Crystal  Space group  measured  Theory  Result
Ba3Sr2In3  Immm, no. 71  -  DFT-r2SCAN  convex hull distance ΔE_hull 78 meV/atom; atomisation energy per atom 2.51 eV per atom; total density of states (TDOS) at E_F 0.72 per eV per atom; unrenormalized Sommerfeld coefficient γ_0 13.68 mJ/(mol K²); density 4.50 g/cc
ordered CeNi2Ge0.5Si1.5  P-4m2, no. 115  -  DFT-r2SCAN  convex hull distance ΔE_hull 10 meV/atom; atomisation energy per atom 5.23 eV per atom; total density of states (TDOS) at E_F 0.70 per eV per atom; unrenormalized Sommerfeld coefficient γ_0 8.20 mJ/(mol K²); density 7.20 g/cc
CoNiCuAl  F-43m  -  DFT-r2SCAN  convex hull distance ΔE_hull 108 meV/atom; atomisation energy per atom 4.45 eV per atom; total density of states (TDOS) at E_F 0.39 per eV per atom; unrenormalized Sommerfeld coefficient γ_0 3.68 mJ/(mol K²); density 7.53 g/cc
La2Pd4AgAs3  P-4m2, no. 115  -  DFT-r2SCAN  convex hull distance ΔE_hull 73 meV/atom; atomisation energy per atom 4.48 eV per atom; total density of states (TDOS) at E_F 0.38 per eV per atom; unrenormalized Sommerfeld coefficient γ_0 9.0 mJ/(mol K²); density 8.66 g/cc
Fe4NiGe2  R-3m, no. 166  -  DFT-r2SCAN  convex hull distance ΔE_hull 66 meV/atom; atomisation energy per atom 4.50 eV per atom; total density of states (TDOS) at E_F 0.34 per eV per atom; unrenormalized Sommerfeld coefficient γ_0 5.67 mJ/(mol K²); density 8.32 g/cc
AgAuIn4  P4/mmm  -  DFT-r2SCAN  convex hull distance ΔE_hull 4 meV/atom; atomisation energy per atom 2.83 eV per atom; total density of states (TDOS) at E_F 0.32 per eV per atom; unrenormalized Sommerfeld coefficient γ_0 4.56 mJ/(mol K²); density 8.86 g/cc; energy of formation including the spin-orbit interaction -0.193 eV per atom
Sc2Mn17  P1, no. 1  -  DFT-r2SCAN  convex hull distance ΔE_hull 57 meV/atom; atomisation energy per atom 3.31 eV per atom; total density of states (TDOS) at E_F 0.55 per eV per atom; unrenormalized Sommerfeld coefficient γ_0 24.7 mJ/(mol K²); density 5.73 g/cc
hexagonal epsilon-niobium nitride (NbN)  -  NbN (phase not stated): cohesive energy = 347 kcal/mol, Sommerfeld coefficient = 2.6 mJ/(mol K²) (low-temperature specific heat), density = 8.4 g/cm³ (298 K)  DFT-r2SCAN  convex hull distance ΔE_hull 246 meV/atom; atomisation energy per atom 6.70 eV per atom; total density of states (TDOS) at E_F 0.65 per eV per atom; unrenormalized Sommerfeld coefficient γ_0 3.06 mJ/(mol K²); density 8.17 g/cc
K3PbNp3S8  R-3m, no. 166  -  r2SCAN+rVV10  convex hull distance ΔE_hull 38 meV/atom; atomisation energy per atom 4.68 eV per atom; total density of states (TDOS) at E_F 0.29 per eV per atom; unrenormalized Sommerfeld coefficient γ_0 10.3 mJ/(mol K²); density 5.10 g/cc; energy of formation including the spin-orbit interaction -1.634 eV per atom
ScHf2NbC4  P2/m  -  DFT-r2SCAN  convex hull distance ΔE_hull 19 meV/atom; atomisation energy per atom 7.60 eV per atom; total density of states (TDOS) at E_F 0.13 per eV per atom; unrenormalized Sommerfeld coefficient γ_0 2.56 mJ/(mol K²); density 9.31 g/cc; energy of formation including the spin-orbit interaction -0.898 eV per atom
YBi2Cu2O4Te2  I4/mmm, no. 139  -  r2SCAN+rVV10  convex hull distance ΔE_hull 0.0 meV/atom; atomisation energy per atom 4.62 eV per atom; total density of states (TDOS) at E_F 0.17 per eV per atom; unrenormalized Sommerfeld coefficient γ_0 4.4 mJ/(mol K²); density 7.96 g/cc; energy of formation including the spin-orbit interaction -1.439 eV per atom
CaSc2Co9  R-3m  -  DFT-r2SCAN  convex hull distance ΔE_hull 34 meV/atom; atomisation energy per atom 4.49 eV per atom; total density of states (TDOS) at E_F 0.84 per eV per atom; unrenormalized Sommerfeld coefficient γ_0 23.6 mJ/(mol K²); density 6.65 g/cc
YSc3Pd4  P4/mmm  -  DFT-r2SCAN  convex hull distance ΔE_hull 27 meV/atom; atomisation energy per atom 4.96 eV per atom; total density of states (TDOS) at E_F 0.59 per eV per atom; unrenormalized Sommerfeld coefficient γ_0 11.20 mJ/(mol K²); density 7.18 g/cc
Zr2CuGa3  Fmmm  -  DFT-r2SCAN  convex hull distance ΔE_hull 20 meV/atom; atomisation energy per atom 4.54 eV per atom; total density of states (TDOS) at E_F 0.34 per eV per atom; unrenormalized Sommerfeld coefficient γ_0 4.86 mJ/(mol K²); density 7.46 g/cc
La12Ni6O25  C222, no. 21  -  r2SCAN+U  convex hull distance ΔE_hull 24 meV/atom; total density of states (TDOS) at E_F 0.06 per eV per atom; unrenormalized Sommerfeld coefficient γ_0 6.0 mJ/(mol K²); density 7.01 g/cc
RhIrGe2  Pmn21, no. 31  -  DFT-r2SCAN  convex hull distance ΔE_hull 0.0 meV/atom; atomisation energy per atom 5.54 eV per atom; total density of states (TDOS) at E_F 0.48 per eV per atom; unrenormalized Sommerfeld coefficient γ_0 4.52 mJ/(mol K²); density 11.89 g/cc; energy of formation including the spin-orbit interaction -0.443 eV per atom
Sc12Ni6Te  Im-3, no. 204  -  DFT-r2SCAN  convex hull distance ΔE_hull 25 meV/atom; atomisation energy per atom 4.57 eV per atom; total density of states (TDOS) at E_F 0.74 per eV per atom; unrenormalized Sommerfeld coefficient γ_0 33.1 mJ/(mol K²); density 4.59 g/cc; energy of formation including the spin-orbit interaction -0.437 eV per atom
Ti2Ta4Al3C3  C2/c, no. 15  -  DFT-r2SCAN  convex hull distance ΔE_hull 0.0 meV/atom; atomisation energy per atom 6.93 eV per atom; total density of states (TDOS) at E_F 0.32 per eV per atom; unrenormalized Sommerfeld coefficient γ_0 9.0 mJ/(mol K²); density 9.20 g/cc; energy of formation including the spin-orbit interaction -0.698 eV per atom
ScAl  P4/mmm, no. 123  -  DFT-r2SCAN  convex hull distance ΔE_hull 6 meV/atom; atomisation energy per atom 4.28 eV per atom; total density of states (TDOS) at E_F 0.53 per eV per atom; unrenormalized Sommerfeld coefficient γ_0 2.50 mJ/(mol K²); density 3.09 g/cc
Mg2Pt3Zn4  C2/m, no. 12  -  DFT-r2SCAN  convex hull distance ΔE_hull 52 meV/atom; atomisation energy per atom 3.50 eV per atom; total density of states (TDOS) at E_F 0.29 per eV per atom; unrenormalized Sommerfeld coefficient γ_0 6.03 mJ/(mol K²); density 11.18 g/cc; energy of formation including the spin-orbit interaction -0.552 eV per atom
PdAg6Au  P4/mmm, no. 123  -  DFT-r2SCAN  convex hull distance ΔE_hull 0.0 meV/atom; atomisation energy per atom 3.16 eV per atom; total density of states (TDOS) at E_F 0.20 per eV per atom; unrenormalized Sommerfeld coefficient γ_0 3.76 mJ/(mol K²); density 11.65 g/cc; energy of formation including the spin-orbit interaction -0.069 eV per atom
CrPd3Au2  Cmmm, no. 65  -  DFT-r2SCAN  convex hull distance ΔE_hull 1 meV/atom; atomisation energy per atom 3.93 eV per atom; total density of states (TDOS) at E_F 0.78 per eV per atom; unrenormalized Sommerfeld coefficient γ_0 10.98 mJ/(mol K²); density 13.49 g/cc; energy of formation including the spin-orbit interaction -0.170 eV per atom
GeNbTe4  Cmc21  -  r2SCAN+rVV10  convex hull distance ΔE_hull 57 meV/atom; atomisation energy per atom 3.76 eV per atom; total density of states (TDOS) at E_F 0.51 per eV per atom; unrenormalized Sommerfeld coefficient γ_0 7.26 mJ/(mol K²); density 6.64 g/cc; energy of formation including the spin-orbit interaction -0.278 eV per atom
La6IrP2S3  C2/m, no. 12  -  r2SCAN+rVV10  convex hull distance ΔE_hull 38 meV/atom; atomisation energy per atom 6.08 eV per atom; total density of states (TDOS) at E_F 0.46 per eV per atom; unrenormalized Sommerfeld coefficient γ_0 13.1 mJ/(mol K²); density 6.21 g/cc; energy of formation including the spin-orbit interaction -1.960 eV per atom